First-principles data

Si(100)/Er3Si5 interface, with interfacial Al by r2SCAN with HSE06 band edges (remark: this method failed its lab check; 4f levels left out) -> electron barrier 0.21 eV, hole barrier 0.91 eV
Sc5GeSeS4 (C2/m, #12), under biaxial strain of +2.4% in the (010) plane by DFT (r2SCAN) -> density of states within about 0.4 eV of the Fermi level 0.237 states/eV per atom, energy relative to the unstrained cell 12.86 meV/atom, mean in-plane stress, positive in tension 3.978 GPa
BaSrHgSn (P4/mmm, #123), superlattice with a 2 + 2 repeat by DFT-PBEsol -> density of states within about 0.4 eV of the Fermi level 0.549 states/eV per atom
TiTcCoGe (F-43m, #216) by DFT (r2SCAN) -> formation energy -0.4 eV per atom
Au(001) on MgF2(100) (rutile structure) by r2SCAN+rVV10 with HSE06 band edges -> electron barrier 3.18 eV
Ce3Ag4Ge4 (Immm) by DFT (r2SCAN) (remark: One compound that might be among its lowest competing phases, Ce11Ag12Ge16 (structure by analogy, space group Immm, with 39 atoms in its primitive cell), went uncalculated, so the energy above the hull may be too low) -> energy above hull 0.0 meV/atom
MgInF5 (C2/c, #15), (11-2) facet by DFT (r2SCAN) -> surface energy 0.5 J/m²
FePd4Ni4 (I4/mmm, #139), under biaxial strain of +3% in the (110) plane by BEEF-vdW -> density of states within about 0.2 eV of the Fermi level 1.056 states/eV per atom, spin polarisation near the Fermi level -72.19 %, largest spin moment on one atom 3.163 μB